According to DFT (r2SCAN), CuMg3Ru2Sn3 (P-62m) has an ε1 at 633 nm of 3.9 and an ε2 at 633 nm of 17.
At the DFT (r2SCAN) level, Ba2InPt4Sn3 (P-4m2) shows an ε1 at 633 nm of -8.5 and an ε2 at 633 nm of 17.
According to DFT (r2SCAN), MgZr (P-3m1) has an ε1 at 633 nm of -11 and an ε2 at 633 nm of 23.
According to r²SCAN+rVV10, Nb2Se6W (C2/m) has an ε1 at 633 nm of 10 and an ε2 at 633 nm of 12.
According to r²SCAN+rVV10, NbTe2 (Fmm2) has an ε1 at 633 nm of 13 and an ε2 at 633 nm of 6.8.
At the DFT (r2SCAN) level, SrPt (Cmcm) shows an ε1 at 633 nm of 5.1 and an ε2 at 633 nm of 12.
According to DFT (r2SCAN), GeHfRu2 (Fm-3m) has an ε1 at 633 nm of 24 and an ε2 at 633 nm of 20.
According to DFT (r2SCAN), Pd2Se3 (C2/m) has an ε1 at 633 nm of -5.2 and an ε2 at 633 nm of 24.
According to DFT (r2SCAN), CaGaGePt2 (P4/nmm) has an ε1 at 633 nm of -15 and an ε2 at 633 nm of 17.
At the DFT (r2SCAN) level, C2OS3Sc6 (C2/m) shows an ε1 at 633 nm of 5.8 and an ε2 at 633 nm of 2.0.
At the DFT (r2SCAN) level, Au2Ge4Rh2Sr3 (Immm) shows an ε1 at 633 nm of -0.70 and an ε2 at 633 nm of 14.
According to DFT (r2SCAN), Al2LaNiRh (P4/nmm) has an ε1 at 633 nm of -1.7 and an ε2 at 633 nm of 21.
According to DFT (r2SCAN), NbRu5Ta6 (Immm) has an ε1 at 633 nm of 7.3 and an ε2 at 633 nm of 30.
According to DFT (r2SCAN), CsEuF3 (Pm-3m) has an ε1 at 633 nm of 3.3 and an ε2 at 633 nm of 1.4.
At the r²SCAN+rVV10 level, AuBa2P2Pd (P-6m2) shows an ε1 at 633 nm of 7.1 and an ε2 at 633 nm of 7.8.
According to DFT (r2SCAN), ScNi6Ge6 (Immm) has an ε1 at 633 nm of 4.1 and an ε2 at 633 nm of 20.
According to DFT (r2SCAN), Ag4Au3Ba2In (P-4m2) has an ε1 at 633 nm of -10 and an ε2 at 633 nm of 9.3.
According to DFT (r2SCAN), Mg14SnZr (P-6m2) has an ε1 at 633 nm of -22 and an ε2 at 633 nm of 22.
According to DFT (r2SCAN), NbWSi4 (C2/m) has an ε1 at 633 nm of 21 and an ε2 at 633 nm of 10.
According to DFT (r2SCAN), GaMg6Pd2 (Immm) has an ε1 at 633 nm of -21 and an ε2 at 633 nm of 15.
According to r²SCAN+rVV10, TaTe4Ti (P-3m1) has an ε1 at 633 nm of 3.9 and an ε2 at 633 nm of 6.9.
At the DFT (r2SCAN) level, CP2Zr6 (C2/m) shows an ε1 at 633 nm of 4.3 and an ε2 at 633 nm of 19.
At the DFT (r2SCAN) level, AuCu2La2 (C2/m) shows an ε1 at 633 nm of -8.8 and an ε2 at 633 nm of 11.
At the DFT (r2SCAN) level, AlAuSrZn2 (I4mm) shows an ε1 at 633 nm of -20 and an ε2 at 633 nm of 19.
At the DFT (r2SCAN) level, GeNi4P3Sr2 (P4mm) shows an ε1 at 633 nm of -4.1 and an ε2 at 633 nm of 8.1.
According to DFT (r2SCAN), Ag2Au3Zn6 (Cmmm) has an ε1 at 633 nm of -18 and an ε2 at 633 nm of 20.
At the DFT (r2SCAN) level, Ba2Pd6PtSb (C2/m) shows an ε1 at 633 nm of -0.19 and an ε2 at 633 nm of 20.
According to DFT (r2SCAN), LaPd2SiP (I4mm) has an ε1 at 633 nm of 2.8 and an ε2 at 633 nm of 13.
At the DFT (r2SCAN) level, C3N3OSc8 (R-3m) shows an ε1 at 633 nm of 3.9 and an ε2 at 633 nm of 7.2.
At the DFT (r2SCAN) level, AsPdS (Pmn21) shows an ε1 at 633 nm of 6.5 and an ε2 at 633 nm of 12.
According to DFT (r2SCAN), Ir3Ga4 (R-3m) has an ε1 at 633 nm of 2.8 and an ε2 at 633 nm of 15.
At the DFT (r2SCAN) level, Mg2Ni (I4/mmm) shows an ε1 at 633 nm of -3.6 and an ε2 at 633 nm of 18.